Simulation summary

CaTl2Sb2 (R-3m) / r2SCAN / magnetic moment 0.00 μB/formula unit